r2SCAN meta-GGA predicts that a dilute La solute in ZrSi2 (space group Cmcm) (remark: it replaces Zr; with a chemical potential of -1.97 eV for the replaced atom) has a heat of solution from its element of -0.15 eV.